Calculated properties

| compound | space group | case | method | result |
|---|---|---|---|---|
| CaTi4(AsO4)6 | R-3, No. 148 | at 300 K | DFT-r2SCAN | κ_L 1.7 W m-1 K-1; isotopically pure κ_ph 1.7 W m-1 K-1; κ_L at 100 nm grain size 1.5 W m-1 K-1; phonon thermal diffusivity 0.79 mm²/s; volumetric heat capacity at constant volume 2.14 MJ/(m³ K); mode-heat-capacity-weighted average anharmonic linewidth as a percentage of frequency 3.8 |
| CuTa2O6 (copper(II) tantalate) | Immm, No. 71 | - | DFT-r2SCAN | net spin moment 0.00 Bohr magnetons per atom |
| Cu2SiSeS2 | Imm2, No. 44 | - | DFT-r2SCAN | highest longitudinal piezoelectric constant e 0.09 C/m²; effective d_33 along the optimum direction 1.0 pC/N; highest shear-mode piezoelectric charge coefficient 2.3 pC/N; magnitude of the piezoelectric charge constant under hydrostatic pressure 0.0 pC/N; effective g_33 along the optimum direction 9.9 mV m/N; maximum k_t² 0.1 % |
| TeSe3O8 | Ama2, No. 40 | -1% uniaxial strain along [010] | PET-OMat-S+D3(BJ) (machine-learned potential) | wavenumber of the lowest-lying optical phonon at the Brillouin zone centre (negative if imaginary) -51.39 cm⁻¹ |
| beta-mercuric iodate | - | - | DFT-r2SCAN | refractive index n for polarisation along θ = 54° from z, φ = 180° from x 2.070; refractive index n for polarisation along θ = 36° from z, φ = 0° from x 2.114; index of refraction for b-polarized light 2.174 |
| BaNi2Cu3 | Cmcm, No. 63 | - | DFT-r2SCAN | electric field gradient (EFG) V_zz at barium nuclei -14.0 ×10²¹ V/m²; asymmetry parameter η of the Ba EFG tensor 0.03; modulus of the barium nuclear quadrupole coupling e²Qq/h 79.6 MHz; highest Ba NQR frequency 39.8 MHz; electric field gradient (EFG) V_zz at nickel nuclei -0.51 ×10²¹ V/m²; asymmetry parameter η of the Ni EFG tensor 0.86 |
| Sr6CaHf(BO3)6 | R-3, No. 148 | - | r2SCAN shifted to the HSE06 gap | n_⊥c (λ = 589 nm) 1.73; refractive index along the c axis at 589 nm 1.74 |
| MoNiAl2 | Fm-3m, No. 225 | - | DFT-HSE06 | wavenumber of the lowest-lying optical phonon at the Brillouin zone centre (negative if imaginary) 196.2 cm⁻¹ |